Simulation summary

63.9Ga2O3-36.1ZnO glass (mol%) by r²SCAN (remark: a learned potential made the glass) -> εs 12.032
cubic CrW (space group Pm-3m, no. 221) by r²SCAN -> E_f 0.14 eV per atom
post-perovskite CaO3Pt by r²SCAN -> bulk modulus B 170 GPa
Cs2K3NaBr6 (space group C2/m) by r²SCAN+rVV10 -> hull distance 52 meV atom⁻¹, crystal binding energy relative to isolated atoms 3.12 eV per atom, density ρ 3.26 g/cc
Pd6Cu2Zn (space group Fmmm) by r²SCAN -> worst-axis ρ0λ 12.1 ×10⁻¹⁶ Ω m²
monoclinic CdCu2S2Se2Si (space group C2, no. 5) by r²SCAN -> density ρ 4.93 g/cc, energy above the convex hull of competing phases 12 meV atom⁻¹, crystal binding energy relative to isolated atoms 3.61 eV per atom
monoclinic Bi2PSeY4 (space group P2/m, no. 10) by r²SCAN+rVV10 -> DOS(EF) 0.27 per eV per atom
monoclinic ordered Sc0.125Al0.875N (space group Cm, no. 8), aluminum-on-scandium antisite by DD-RSH-CAM -> FWHM at 300 K of the luminescence from electron capture by a centre of charge +1 0.64 eV
monoclinic Mo6Nb2W (space group C2/m, no. 12), (100)-oriented surface, film thickness 6.1 Å by r²SCAN -> DOS within ~0.2 eV of EF 0.914 states/eV per atom
tetragonal AgClO4Pb4 (space group P4/n, no. 85), at T = 300 K by r²SCAN+rVV10 -> percentage ratio of third-order to harmonic forces under classical thermal sampling 22, percentage of the inverse lifetime of heat-carrying phonons due to four-phonon collisions 18, 100 × κC/(κP + κC) 15
orthorhombic CuSrTe3Y (space group Cmcm, no. 63) by r²SCAN+rVV10 shifted to the HSE06 gap -> na(589 nm) 3.25, refractive index along the b axis at 589 nm 3.29, refractive index nc at 589 nm 3.30
rhombohedral BaPtSiSr (space group R3m, no. 160) by r²SCAN+rVV10 -> plasma frequency ωp 2.88 eV, r.m.s. Fermi speed 3.32 ×10⁵ m/s, λ × ρ0 25.4 ×10⁻¹⁶ Ω m², minimum plasma energy ħω_p 1.19 eV, largest principal plasma frequency 3.43 eV, ρ0λ along the best axis 19.0 ×10⁻¹⁶ Ω m²